First-principles data

rutile-type SiO2; BKS (force field); energy relative to the P3121 phase -50.71 meV atom⁻¹